According to r2SCAN meta-GGA, a-Si0.69Mg0.31O0.863N0.552 (remark: a learned potential made the glass) has a static dielectric constant of 8.026.
At the r2SCAN+rVV10 and r2SCAN level, MgInGaTe4 in #82 (remark: signs depend on the cell's orientation) shows a piezoelectric stress coefficient (e14) of 0.10 C/m², a piezoelectric stress coefficient (e15) of 0.04 C/m², a piezoelectric stress coefficient (e31) of 0.00 C/m² and a piezoelectric stress coefficient (e36) of 0.12 C/m².
At the r2SCAN+rVV10 level, CaSn3Br8 in #166 shows an electron effective mass of 0.61 electron masses.
At the HSE06 hybrid DFT level, KNaLiPS4 in #82 shows a calculated least direct gap of 3.81 eV and a calculated band gap with spin-orbit coupling of 3.79 eV.
According to r2SCAN+rVV10, C7H8ClCuN3O2 in P-1 has an elastic constant (C11) of 24.9 GPa, an elastic constant (C12) of 16.0 GPa, an elastic constant (C13) of 10.8 GPa, an elastic constant (C22) of 61.6 GPa, an elastic constant (C23) of 16.3 GPa and an elastic constant (C33) of 34.7 GPa.
According to r2SCAN + spin-orbit coupling, C12H14N8S2 in #15 has a r2SCAN gap with the coupling of 3.91 eV.
According to r2SCAN+rVV10, Rb2LaNpSe4 in #10 has a mean Bader basin volume (Rb) of 28.9 Å³, a mean Bader basin volume (La) of 22.3 Å³, a mean Bader basin volume (Np) of 22.8 Å³ and a mean Bader basin volume (Se) of 39.9 Å³.
According to HSE06 hybrid DFT, Ba2InZrTe5 in #36 has a calculated least direct gap of 0.49 eV.
At the r2SCAN+rVV10 with HSE06 band edges level, Pm on Ag's site in Ag3NbSe2S2 in Cmm2 (site 4c at 0.25 0.25 0.5, in the growth that favours it most) (remark: further charges may be stable) shows a formation energy with Fermi level in mid gap of 3.42 eV.
According to r2SCAN meta-GGA, Y3IrIn5 in #189 has a volume of 24.0 Å³ per atom.
According to HSE06 hybrid DFT, C14H18N2O in #2 has a calculated least direct gap of 3.72 eV and a calculated band gap with spin-orbit coupling of 3.70 eV.
According to r2SCAN+rVV10, BaPdAuBi2 in #11 has a permittivity at 633 nm (ε1) of 2.3 and a permittivity at 633 nm (ε2) of 13.
According to r2SCAN+rVV10, CsAgO(110) [I4/m] with a TiAl(110) [P4/mmm] overlayer has a shortest distance across of 1.71 Å and an interface dipole of 2.57 eV.
At the r2SCAN+rVV10 with HSE06 band edges level, N on S's site in PtS2 in R-3m (in the growth that favours it most) shows a formation energy with Fermi level in mid gap of 3.72 eV.
At the r2SCAN meta-GGA level, Ce4O4S3 in #55 (temperature: 300 K) shows a median free path (heat carriers) of 19 nm, a median speed (heat carriers) of 2.3 km/s and a median lifetime (heat carriers) of 7.8 ps.
At the RPBE level, the (0001) face of Nb4P2N3 in #164 (slab: large) shows an adsorption energy of H by RPBE of 0.08 eV, an adsorption energy of OH by RPBE of 0.22 eV and an adsorption energy of H less that of OH by RPBE of -0.14 eV.
At the r2SCAN meta-GGA level, Li5CuBi2 in #115 shows a magnetic moment of 0.00 μB per atom.
According to HSE06 hybrid DFT, C on the Si site next to substitutional vanadium on the Si site in 4H-SiC in #186 has a transition level above valence band (+1/0) of 0.94 eV, a transition level below conduction band (+1/0) of 2.20 eV, a transition level above valence band (0/-1) of 2.04 eV and a transition level below conduction band (0/-1) of 1.10 eV.
At the r2SCAN meta-GGA level, Sr2Pd3Sb2 in #12 shows a quadrupole coupling size (Sb) of 223 MHz and a highest NQR line (Sb) of 62.6 MHz.
At the GGA-PBEsol level, Pd2AgGa in #123 shows a density of states within about 0.2 eV of the Fermi level of 0.293 states/eV per atom, a mean Fermi velocity of 8.617 10⁵ m/s, a shear modulus (Hill average) of 51.61 GPa, a Young's modulus (Hill average) of 139.6 GPa, an elastic constant C11 of 224.8 GPa and an elastic constant C12 of 112.5 GPa.
At the r2SCAN meta-GGA level, BaCaZnP2 in #36 shows a formation energy of -1.15 eV per atom.
At the r2SCAN meta-GGA level, Rb3ScSi2O7 in #194 shows a calculated band gap of 4.43 eV.
According to r2SCAN meta-GGA, EuSi2O2N2 in #1 has an electron density of states mass of 0.37 m_e, an effective density of conduction states at 300 K of 5.6e+18 per cm³, a distance to the next conduction band of its spin of 0.49 eV, a distance to the conduction bottom of the other spin of 0.43 eV, a hole density of states mass of 47 m_e and an effective density of valence states at 300 K of 8.1e+21 per cm³.
According to HSE06 + spin-orbit coupling, In0.875Al0.125P/MgS on In0.25Ga0.75As(110) (remark: this method failed a lab check: barrier for electrons) has an electron barrier from the first layer into the second of 0.550 eV.
At the r2SCAN meta-GGA level, SrGeO4H2 in #122 shows an electrons per atom (filled shells, H 1s) of 0.4 and a band centre from the valence band top (filled shells, H 1s) of -5.41 eV.
At the r2SCAN+rVV10 level, Ba2Sr2BiSbO in I4mm (at 300 K) shows a median free path (heat carriers) of 22 nm, a median speed (heat carriers) of 1.9 km/s and a median lifetime (heat carriers) of 11 ps.
According to r2SCAN meta-GGA, CoZn in P21/m has a volume of 12.2 Å³ per atom.
According to r2SCAN+rVV10, Fm-3m ThSe(100) on P63/mmc Ru(10-10) has a work of separation of 3.52 J/m², a shortest distance across of 2.57 Å and a contact potential of -2.11 eV.
According to r2SCAN+rVV10, CrSeS in #187 has an electrons per atom (filled shells, Cr 3d) of 5.0, a band centre from the valence band top (filled shells, Cr 3d) of -2.38 eV, an electrons per atom (filled shells, Se 4p) of 4.3, a band centre from the valence band top (filled shells, Se 4p) of -2.95 eV, an electrons per atom (filled shells, S 3p) of 4.4 and a band centre from the valence band top (filled shells, S 3p) of -3.42 eV.
According to HSE06 hybrid DFT, Pb2MnO2Cl2 in I4/mmm (remark: doubtful: it includes the strain energy of another functional's geometry) has a formation energy of -1.31 eV per atom.
According to r2SCAN meta-GGA, NaTiO(PO4) in #14 has a distance to the next valence band of 0.00 eV.
According to r2SCAN meta-GGA, the (001) face of TmAlSi in #63 has a work function of 4.09 eV.